DFT results

Formula  Space group  Theory  Result
Cu₂HgS₂Se₂Si  Fmm2  r2SCAN meta-GGA  average self-force constant of Cu 59 N/m; average self-force constant of Hg 66 N/m; average self-force constant of Si 243 N/m; average self-force constant of Se 147 N/m; average self-force constant of S 150 N/m
Ag₆F₈Zn  R3̄  r2SCAN meta-GGA  average self-force constant of Ag 61 N/m; average self-force constant of Zn 173 N/m; average self-force constant of F 65 N/m
BaO₁₅V₁₀  Cmce  r2SCAN+U  average self-force constant of Ba 65 N/m; average self-force constant of V 292 N/m; average self-force constant of O 206 N/m
silver perrhenate (AgReO₄)  I4₁/a  r2SCAN meta-GGA  average self-force constant of Ag 38 N/m; average self-force constant of Re 1173 N/m; average self-force constant of O 286 N/m
yttrium sulfide fluoride (YSF)  R3̄m  r2SCAN meta-GGA  average self-force constant of Y 159 N/m; average self-force constant of S 112 N/m; average self-force constant of F 108 N/m
double perovskite La₂MgO₆Rh  -  r2SCAN meta-GGA  average self-force constant of La 152 N/m; average self-force constant of Mg 179 N/m; average self-force constant of Rh 558 N/m; average self-force constant of O 165 N/m
Cr₄S₃Se₃  R3  r2SCAN meta-GGA  average self-force constant of Cr 166 N/m; average self-force constant of Se 142 N/m; average self-force constant of S 144 N/m
CaNiO₈Pd₃  R3̄m  r2SCAN+U  average self-force constant of Ca 104 N/m; average self-force constant of Ni 185 N/m; average self-force constant of Pd 623 N/m; average self-force constant of O 227 N/m
Ba₂Cu₃O₅  Cmmm  r2SCAN meta-GGA  average self-force constant of Ba 107 N/m; average self-force constant of Cu 211 N/m; average self-force constant of O 132 N/m
CaTeO3  P21  r2SCAN meta-GGA  average self-force constant of Ca 122 N/m; average self-force constant of Te 531 N/m; average self-force constant of O 209 N/m
rhombohedral antimony triiodide  R3̄  r2SCAN+rVV10  average self-force constant of Sb 85 N/m; average self-force constant of I 47 N/m
caesium periodate (CsIO₄)  Pnma  r2SCAN meta-GGA  average self-force constant of Cs 30 N/m; average self-force constant of I 1001 N/m; average self-force constant of O 229 N/m
C₆H₆Li₂O₆  C2/m  r2SCAN+rVV10  average self-force constant of Li 75 N/m; average self-force constant of H 248 N/m; average self-force constant of C 788 N/m; average self-force constant of O 461 N/m
Ca₂GaIrO₆  P2₁/c  r2SCAN meta-GGA  average self-force constant of Ca 123 N/m; average self-force constant of Ga 218 N/m; average self-force constant of Ir 660 N/m; average self-force constant of O 189 N/m
YBO2Te  Cmc21  r2SCAN meta-GGA  average self-force constant of Y 140 N/m; average self-force constant of B 673 N/m; average self-force constant of O 418 N/m; average self-force constant of Te 81 N/m
AuCaIn  Pnma  r2SCAN meta-GGA  average self-force constant of Ca 55 N/m; average self-force constant of Au 73 N/m; average self-force constant of In 88 N/m
LiBH₄·H₂O  P2₁/c  r2SCAN+rVV10  average self-force constant of Li 60 N/m; average self-force constant of H 184 N/m; average self-force constant of B 507 N/m; average self-force constant of O 575 N/m
Ni2FeAsO6  R3  r2SCAN+U  average self-force constant of Ni 227 N/m; average self-force constant of Fe 227 N/m; average self-force constant of As 494 N/m; average self-force constant of O 235 N/m
F₂LiRb  C2/c  r2SCAN meta-GGA  average self-force constant of Rb 41 N/m; average self-force constant of Li 103 N/m; average self-force constant of F 71 N/m
zinc metaphosphate (ZnP₂O₆)  Cc  r2SCAN meta-GGA  average self-force constant of Zn 189 N/m; average self-force constant of P 1047 N/m; average self-force constant of O 404 N/m
O₁₂Ru₂Sr₆Ti  C2/m  r2SCAN meta-GGA  average self-force constant of Sr 108 N/m; average self-force constant of Ti 297 N/m; average self-force constant of Ru 533 N/m; average self-force constant of O 164 N/m
CoFe₈O₁₆Zn₃  P4̄m2  r2SCAN+U  average self-force constant of Zn 157 N/m; average self-force constant of Co 187 N/m; average self-force constant of Fe 248 N/m; average self-force constant of O 199 N/m
molybdenum(V) oxide (Mo₂O₅)  Pmmn  r2SCAN+U+rVV10  average self-force constant of Mo 628 N/m; average self-force constant of O 255 N/m
In₂O₆W  P4₂/mnm  r2SCAN meta-GGA  average self-force constant of In 258 N/m; average self-force constant of W 545 N/m; average self-force constant of O 218 N/m